Simulation summary

Li2O (space group Fm-3m)
functional: revPBE
cell volume V: 102.3 Å³
number of formula units Z: 4

Fe1 V1 (space group #123)
functional: DFT (r2SCAN)
remark: doubtful
volume of the conventional unit cell (Z = 1): 24.75 Å³
volume per atom: 12.37 Å³

Mg4 S1 Te4 Zn1 (space group #1)
functional: hybrid DFT (HSE06)
unit cell volume: 302.2 Å³
number of formula units Z: 1

marcasite-type OsP2 (space group Pnnm)
functional: DFT (r2SCAN)
conventional cell volume (Z = 2): 88.68 Å³